Computed values

compound & symmetry & theory & remark & result \\
\hline
Bi3SbTe6 & R-3m & r²SCAN + SOC & The undoped crystal's own electrons and holes change the coefficient by 10 μV/K or more up to 10¹⁹ per cm³ at 300 K, up to 10²⁰ at 600 K and up to 10²⁰ at 900 K, and the second set's often at heavier doping and lower temperature too. Those values hang on the gap, and on giving electrons and holes the same relaxation time. r2SCAN usually makes a gap too narrow. HSE06 gives these bands a gap of 0.12 eV & undoped electrical conductivity over relaxation time at room temperature 0.55 ×10¹⁸ per Ω m s; undoped electrical conductivity over relaxation time at 600 K 3.5 ×10¹⁸ per Ω m s; undoped electrical conductivity over relaxation time at 900 K 7.5 ×10¹⁸ per Ω m s \\
RbSc5Te8 & C2/m & r²SCAN + SOC & The undoped crystal's own electrons and holes change the coefficient by 10 μV/K or more up to 10¹⁹ per cm³ at 600 K and up to 10¹⁹ at 900 K, and the second set's often at heavier doping and lower temperature too. Those values hang on the gap, and on giving electrons and holes the same relaxation time. r2SCAN usually makes a gap too narrow. HSE06 gives these bands a gap of 0.71 eV & undoped electrical conductivity over relaxation time at room temperature 0.0019 ×10¹⁸ per Ω m s; undoped electrical conductivity over relaxation time at 600 K 0.18 ×10¹⁸ per Ω m s; undoped electrical conductivity over relaxation time at 900 K 0.99 ×10¹⁸ per Ω m s \\
BiInTe$_{2}$ & R3m & HSE06 + SOC & - & undoped electrical conductivity over relaxation time at room temperature 6.7 ×10¹⁸ per Ω m s; undoped electrical conductivity over relaxation time at 600 K 11 ×10¹⁸ per Ω m s; undoped electrical conductivity over relaxation time at 900 K 19 ×10¹⁸ per Ω m s \\
KCuHfS$_{3}$ & Cmcm & HSE06 + SOC & - & σ$_{a}$/τ (undoped, 900 K) 0.0011 ×10¹⁸ per Ω m s; σ$_{cc}$/τ at zero doping and T = 900 K 0.00022 ×10¹⁸ per Ω m s \\
ZrCoP & Pnma & r²SCAN + SOC & The undoped crystal's own electrons and holes change the coefficient by 10 μV/K or more up to 10²¹ per cm³ at 300 K, up to 10²¹ at 600 K and up to 10²¹ at 900 K, and the second set's often at heavier doping and lower temperature too. Those values, of which some even have their sign reversed, hang on the overlap, and on giving electrons and holes the same relaxation time. r2SCAN can close a real gap. HSE06 gives these bands no gap & σ$_{cc}$/τ at zero doping and T = 300 K 19 ×10¹⁸ per Ω m s; σ$_{cc}$/τ at zero doping and T = 600 K 28 ×10¹⁸ per Ω m s; σ$_{cc}$/τ at zero doping and T = 900 K 37 ×10¹⁸ per Ω m s \\
marcasite-type RuAs2 & Pnnm & HSE06 + SOC & - & undoped electrical conductivity over relaxation time at 600 K 0.00088 ×10¹⁸ per Ω m s; undoped electrical conductivity over relaxation time at 900 K 0.039 ×10¹⁸ per Ω m s \\
shandite-type Co$_{3}$InSnS$_{2}$ & - & r²SCAN + SOC & The undoped crystal's own electrons and holes change the coefficient by 10 μV/K or more up to 10¹⁹ per cm³ at 300 K, up to 10²⁰ at 600 K and up to 10²¹ at 900 K, and the second set's often at heavier doping and lower temperature too. Those values hang on the gap, and on giving electrons and holes the same relaxation time. r2SCAN usually makes a gap too narrow. HSE06 gives these bands a gap of 0.62 eV & undoped electrical conductivity over relaxation time at room temperature 0.080 ×10¹⁸ per Ω m s; undoped electrical conductivity over relaxation time at 600 K 2.2 ×10¹⁸ per Ω m s; undoped electrical conductivity over relaxation time at 900 K 7.2 ×10¹⁸ per Ω m s \\
SrErCuS$_{3}$ & Cmcm & r²SCAN + SOC & - & σ$_{a}$/τ (undoped, 900 K) 0.00071 ×10¹⁸ per Ω m s; intrinsic σ/τ along b at 900 K 0.00028 ×10¹⁸ per Ω m s; σ$_{cc}$/τ at zero doping and T = 900 K 0.00029 ×10¹⁸ per Ω m s \\
BaSrAs2 & P-62m & HSE06 + SOC & - & undoped electrical conductivity over relaxation time at 600 K 0.0017 ×10¹⁸ per Ω m s; undoped electrical conductivity over relaxation time at 900 K 0.052 ×10¹⁸ per Ω m s \\
GeSe (germanium selenide) & R-3m & HSE06 + SOC & - & undoped electrical conductivity over relaxation time at room temperature 0.11 ×10¹⁸ per Ω m s; undoped electrical conductivity over relaxation time at 600 K 1.6 ×10¹⁸ per Ω m s; undoped electrical conductivity over relaxation time at 900 K 4.8 ×10¹⁸ per Ω m s \\
Sb$_{2}$Se$_{3}$ (antimony triselenide) & C2/m & HSE06 + SOC & - & undoped electrical conductivity over relaxation time at 600 K 0.0047 ×10¹⁸ per Ω m s; undoped electrical conductivity over relaxation time at 900 K 0.12 ×10¹⁸ per Ω m s \\
Mg$_{2}$Ir$_{5}$B$_{2}$As & P4/mbm & r²SCAN + SOC & The undoped crystal's own electrons and holes change the coefficient by 10 μV/K or more up to 10²¹ per cm³ at 300 K, up to 10²¹ at 600 K and up to 10²¹ at 900 K, and the second set's often at heavier doping and lower temperature too. Those values, of which some even have their sign reversed, hang on the overlap, and on giving electrons and holes the same relaxation time. r2SCAN can close a real gap & undoped electrical conductivity over relaxation time at room temperature 250 ×10¹⁸ per Ω m s; undoped electrical conductivity over relaxation time at 600 K 250 ×10¹⁸ per Ω m s; undoped electrical conductivity over relaxation time at 900 K 240 ×10¹⁸ per Ω m s \\
Sn$_{5}$TeSe$_{4}$ & C2/m & HSE06 + SOC & - & undoped σ/τ along the least conducting axis at room temperature 0.28 ×10¹⁸ per Ω m s; undoped σ/τ along the least conducting axis at 600 K 2.9 ×10¹⁸ per Ω m s; undoped σ/τ along the least conducting axis at 900 K 7.8 ×10¹⁸ per Ω m s \\
CaAuScSe$_{3}$ & P2$_{1}$/m & HSE06 + SOC & - & undoped electrical conductivity over relaxation time at room temperature 0.042 ×10¹⁸ per Ω m s; undoped electrical conductivity over relaxation time at 600 K 0.63 ×10¹⁸ per Ω m s; undoped electrical conductivity over relaxation time at 900 K 1.9 ×10¹⁸ per Ω m s \\
CuInSnS4 & Imma & HSE06 + SOC & - & σ$_{a}$/τ (undoped, 900 K) 0.0047 ×10¹⁸ per Ω m s; intrinsic σ/τ along b at 900 K 0.0051 ×10¹⁸ per Ω m s; σ$_{cc}$/τ at zero doping and T = 900 K 0.0053 ×10¹⁸ per Ω m s \\
CuGaTeSe & I212121 & r²SCAN + SOC & The undoped crystal's own electrons and holes change the coefficient by 10 μV/K or more up to 10¹⁸ per cm³ at 600 K and up to 10¹⁹ at 900 K, and the second set's often at heavier doping and lower temperature too. Those values, of which some even have their sign reversed, hang on the gap, and on giving electrons and holes the same relaxation time. r2SCAN usually makes a gap too narrow. HSE06 gives these bands a gap of 1.09 eV & σ$_{cc}$/τ at zero doping and T = 300 K 0.00012 ×10¹⁸ per Ω m s; σ$_{cc}$/τ at zero doping and T = 600 K 0.032 ×10¹⁸ per Ω m s; σ$_{cc}$/τ at zero doping and T = 900 K 0.26 ×10¹⁸ per Ω m s \\